| Compound | Symmetry | Theory | Result | experiment |
|---|---|---|---|---|
| BeLi$_{2}$Se$_{2}$ | P2/m, monoclinic | r2SCAN+rVV10 | calculated density 3.55 g/cc; cohesive energy of the solid 3.67 eV atom⁻¹ | - |
| Mg3SbN | Pm-3m | r2SCAN+rVV10 | calculated density 4.26 g/cc; decomposition energy (negative if stable) -57 meV atom⁻¹; cohesive energy of the solid 3.39 eV atom⁻¹ | - |
| Au$_{4}$Ag$_{9}$Li$_{3}$Te$_{8}$ | C2, monoclinic | r2SCAN+rVV10 | calculated density 8.40 g/cc; decomposition energy (negative if stable) 15 meV atom⁻¹; cohesive energy of the solid 3.13 eV atom⁻¹ | - |
| ZnMg$_{2}$F$_{6}$ | P4$_{2}$/mnm, tetragonal | GGA-PBE | calculated density 3.61 g/cc; decomposition energy (negative if stable) 1 meV atom⁻¹; cohesive energy of the solid 4.34 eV atom⁻¹ | - |
| silicon dioxide | I$\bar{4}$2d, tetragonal | GGA-PBE | calculated density 2.91 g/cc; decomposition energy (negative if stable) 125 meV atom⁻¹; cohesive energy of the solid 6.26 eV atom⁻¹ | SiO2 (hexagonal quartz-like): density 2.65 g/cm³; SiO2 (α): cohesive energy 1851 kJ/mol (0 K, from formation enthalpies) |
| KBaAs | P63/mmc | optB86b-vdW | calculated density 4.28 g/cc; decomposition energy (negative if stable) -55 meV atom⁻¹ | - |
| Ca$_{2}$BN$_{2}$Cl | C2/m, monoclinic | r²SCAN | calculated density 2.10 g/cc; decomposition energy (negative if stable) 91 meV atom⁻¹; cohesive energy of the solid 5.20 eV atom⁻¹ | Ca2BN2Cl (orthorhombic): density 2.5 g/cm³ (from X-ray cell) |
| Eu2GeSe4 | P21 | r²SCAN | calculated density 5.87 g/cc; decomposition energy (negative if stable) 13 meV atom⁻¹; cohesive energy of the solid 4.08 eV atom⁻¹ | density 5.86 g/cm³ (α, monoclinic, 296 K, calculated from X-ray cell) |